Simulation summary

Hg3Cd8NbSe12 (space group P1) by r2SCAN+rVV10 => bulk modulus B_0 52 GPa
YPd5Tl2 (space group I4/mmm, tetragonal) by r2SCAN meta-GGA => bulk modulus B_0 47 GPa
hcp Co (space group P63/mmc, hexagonal) by RPBE => bulk modulus B_0 195 GPa [lab value: bulk modulus 191.4 GPa (isothermal)]
Ca3ScAl8 (space group R3m, rhombohedral) by r2SCAN meta-GGA => bulk modulus B_0 68 GPa